Calculated properties

- hexagonal ZnSrOTe [P6$_{3}$mc, no. 186]: r²SCAN atomic volume 23.5 Å^3/atom
- K6CdF8 [Fm-3m]: r²SCAN energy above hull (E$_{hull}$) 3 meV/atom, E$_{coh}$ per atom 3.73 eV/atom, calculated density 2.82 g/cc
- BaPb2 [P6/mmm]: OFR2 electronic density of states near the Fermi level (within about 0.2 eV) 0.611 states/eV per atom, mean Fermi speed 5.736 10⁵ m/s
- monoclinic TiCoNaSe$_{3}$ [P2$_{1}$/m, no. 11]: r²SCAN magnitude of the Co quadrupole coupling constant 25.6 MHz, highest Co NQR frequency 5.19 MHz, Ti-site V$_{zz}$ -1.72 ×10²¹ V/m², (V$_{xx}$ − V$_{yy}$)/V$_{zz}$ at the Ti site 0.04, magnitude of the Ti quadrupole coupling constant 10.3 MHz, highest Ti NQR frequency 2.20 MHz
- rhombohedral Bi$_{3}$Mn$_{2}$(10$\bar{1}$1) surface [R$\bar{3}$c, no. 167], 8.5 Å thick film: PBEsol+DMFT max. long-lived d moment (PM state) 3.928 Bohr magnetons, largest instantaneous d-electron local moment 3.998 Bohr magnetons
- tetragonal CuNi$_{3}$Ca$_{2}$Ge$_{4}$ [P$\bar{4}$m2, no. 115]: r²SCAN g(E$_{F}$) 0.47 per eV per atom
- tetragonal ordered ZnSe$_{0.5}$S$_{0.5}$ [P$\bar{4}$m2, no. 115]: r²SCAN (remark: signs depend on the cell's orientation) electronic part of the linear electro-optic coefficient r$_{51}$ -1.73 pm/V, electronic part of the linear electro-optic coefficient r$_{13}$ -1.73 pm/V
- orthorhombic ordered Ba$_{0.375}$Sr$_{0.25}$Ca$_{0.375}$ [Immm, no. 71]: r²SCAN magnetisation μ$_{0M}$ 0.009 T, spin polarization of the density of states at the Fermi level 8 %
- tetragonal ThNBr (thorium nitride bromide) [P4/nmm, no. 129], $\mathrm{Br_{i}}$ defect, in the growth regime where the defect forms most readily: r2SCAN+rVV10 with HSE06 band edges E$_{form}$ (E$_{F}$ at midgap) 3.88 eV
- L10 PtV, ε$_{biax}$ = +3% in the (100) plane: MEAM (force field) lowest optical phonon frequency at Γ (imaginary shown as negative) 138.9 cm⁻¹
- a-Zr$_{0.9}$Sc$_{0.1}$O$_{1.95}$/GaN gate stack: r2SCAN with hybrid band edges (remark: a learned potential made the glass; this method failed a lab check: barrier for electrons) conduction-edge offset (Zr$_{0.9}$Sc$_{0.1}$O$_{1.95}$ relative to GaN) 1.318 eV
- monoclinic NpTl$_{2}$O$_{2}$Cl$_{4}$ [C2/m, no. 12]: r2SCAN+rVV10 energy above hull (E$_{hull}$) 3 meV/atom, E$_{coh}$ per atom 4.22 eV/atom, calculated density 6.19 g/cc, ΔH$_{f}$ (incl. SOC) -1.902 eV/atom